First-principles data

According to DFT-PBEsol, Al₃P₂As (space group Pmm2, #25) has a total (electronic + ionic) dielectric constant of 10.9.
According to r²SCAN+D3(BJ), C6H22Br4N2Sn (space group P-1) (at 1 GPa) (remark: without LO-TO splitting) has a highest phonon wavenumber at q = 0 (without LO–TO splitting) of 3199 cm-1.
According to DFT-HSE06, the (001) surface of BaAg2SnS4 (space group I222) (ending in Ag over 2 S, from the bulk band edges) has a CBM depth below vacuum of 3.81 eV.
At the HSE06 with r²SCAN's spin-orbit shift level, a PtTeS/MoTe₂ van der Waals heterostructure (remark: unreliable, as it has next to no gap) shows a calculated bandgap of MoTe₂ of 1.367 eV and a calculated bandgap of PtTeS of 1.230 eV.
According to DFT-r2SCAN, ScGa3N4 (space group Cm) (at 600 K) has a phonon thermal conductivity along the a axis of 26 W/m·K, a lattice contribution to the b-axis thermal conductivity of 35 W/m·K and a lattice part of the thermal conductivity along c of 25 W/m·K.
According to PET-MAD-S 1.6 (machine-learned potential), Y₂ScGaN (space group P4/mmm, #123) has a C44 of 65.34 GPa, a Poisson's ratio (Hill) of 0.213, a longitudinal wave speed cL in a polycrystal of 5.661 km/s, a polycrystalline transverse sound velocity of 3.417 km/s and a Debye temperature ΘD from the average sound velocity of 414.9 K.
At the DFT-r2SCAN level, YbNi₄P₂ (space group P4₂/mnm, #136) shows a crystal density of 8.89 g/cc, a decomposition energy (negative if stable) of 0 meV per atom, a cohesive energy of 4.73 eV/atom and a DOS(EF) of 0.82 per eV per atom.
According to DFT-r2SCAN, Sc₂Zn₃In (space group Fmmm, #69) has a mean Bader basin volume V_Bader of Sc of 12.5 Å³, a mean Bader basin volume V_Bader of Zn of 19.9 Å³ and a mean Bader basin volume V_Bader of In of 26.3 Å³.
According to DFT-PBEsol, the (101̄1) facet of Li₂TeF₆ (space group P3̄1m, #162) (film thickness 9.6 Å) has a CBM depth below vacuum of 3.05 eV.
At the DFT-r2SCAN level, La₅ZnSi₃ (space group P6̄2m, #189) shows a La 5d orbital occupancy per atom of 2.2, an occupied La 5d band centre relative to EF of -1.84 eV, a La 4f orbital occupancy per atom of 0.2, an occupied La 4f band centre relative to EF of -1.22 eV, a Zn 3d orbital occupancy per atom of 9.9 and an occupied Zn 3d band centre relative to EF of -7.61 eV.
At the DFT-r2SCAN level, Ti₄AlGe₆Si (space group I4̄m2, #119) (remark: metallic, and in good metals electrons carry most of the heat) shows a Pugh's ductility index (B/G) of 1.33, a longitudinal sound velocity vL of 6.37 km/s, a shear sound velocity of 3.90 km/s, a mean sound velocity vm of 4.31 km/s, a Debye characteristic temperature of 512 K and a glass limit of κ_lat of 1.3 W/m·K.
At the DFT-PBEsol level, a neutral Cu-on-Pd antisite defect in Pd₄NiCu₃ (space group P4/mmm, #123) (32-atom cell, μi = μi(pure element)) shows a formation energy of 0.17 eV.
According to DFT-HSE06, a F-for-S substitution in 8H-ZnS (space group P6₃mc, #186) (Wyckoff position 2b at (1/3, 2/3, 0.84)) has an ε(+/-) − Ev of 2.64 eV and an Ec − ε(+/-) of 0.75 eV.
According to DFT-r2SCAN, Sr₂PtAu (space group P2₁/m, #11) (remark: metallic, and in good metals electrons carry most of the heat) has a Pugh's ductility index (B/G) of 2.11, a longitudinal sound velocity vL of 3.11 km/s, a shear sound velocity of 1.68 km/s, a mean sound velocity vm of 1.87 km/s, a Debye characteristic temperature of 184 K and a glass limit of κ_lat of 0.39 W/m·K.
According to DFT-r2SCAN, Ta₄Nb₅ (space group P3̄m1, #164) has a B0 of 189 GPa.
According to r²SCAN + spin-orbit coupling, GaGeS (space group R3̄m, #166) (remark: The undoped crystal's own electrons and holes change the coefficient by 10 μV/K or more up to 10¹⁸ per cm³ at 600 K and up to 10¹⁹ at 900 K, and the second set's often at heavier doping and lower temperature too. Those values, of which some even have their sign reversed, hang on the gap, and on giving electrons and holes the same relaxation time. r2SCAN usually makes a gap too narrow. HSE06 gives these bands a gap of 0.67 eV) has an a-axis Seebeck coefficient αa (undoped, T = 300 K) of 56 uV/K, an a-axis Seebeck coefficient αa (undoped, T = 900 K) of 1 uV/K, an intrinsic c-axis thermopower at 300 K of -659 uV/K, an intrinsic c-axis thermopower at 600 K of -392 uV/K and an intrinsic c-axis thermopower at 900 K of -308 uV/K.
According to r²SCAN+rVV10, Na₃Cr₂TiTe₆ (space group C2/m, #12) has a site-projected magnetic moment of Cr of 3.22 μ_B and a site-projected magnetic moment of Ti of 0.93 μ_B.
At the DFT-r2SCAN level, Ta₆Nb₃Mo (space group P2₁/m, #11) shows a resistivity × MFP, worst axis of 8.81 ×10⁻¹⁶ Ω m².
At the DFT-r2SCAN level, BaRuTeO₆ (space group P312, #149) shows a Te 5p orbital occupancy per atom of 1.3, a Te 5p-band center vs. VBM (occupied states) of -6.95 eV, an O 2p orbital occupancy per atom of 5.0 and an O 2p-band center vs. VBM (occupied states) of -4.21 eV.
According to PET-OMat-S (machine-learned potential), NaMoTl₂F₆ (space group Fm3̄m, #225) (-1% (111) biaxial strain) has a lowest Γ-point phonon frequency excluding acoustic modes (imaginary reported as negative) of -42.02 cm-1.
At the BEEF-vdW level, Sn₂Te₅ (space group C2/m, #12) shows a calculated lowest direct bandgap of 0.645 eV.
At the DFT-r2SCAN level, Hf3NiRh2Ga2Al (space group Amm2) shows an imaginary part of the interband dielectric function at 0.5 eV of 27, an imaginary part of the interband dielectric function at 0.75 eV of 17, an imaginary part of the interband dielectric function at 1 eV of 18, an imaginary part of the interband dielectric function at 1.25 eV of 33, an imaginary part of the interband dielectric function at 1.5 eV of 31 and an imaginary part of the interband dielectric function at 2 eV of 22.
At the DFT-HSE06 level, SrBiO₃ (space group R3, #146) shows a calculated largest eigenvalue gap in the neighborhood of the Fermi level of 2.869 eV and a calculated occupied-unoccupied gap of 2.869 eV.
According to DFT-r2SCAN, SrNi₂Bi₂ (space group P2₁/m, #11) has a total DOS at the Fermi energy calculated with SOC of 0.58 per eV per atom.